Simulation summary

We ran PET-MAD-S 1.6 (machine-learned potential) on BiKFr₂H₂F₄ (No. 139) and found that its unit cell volume (Z = 2) is 455.8 Å³.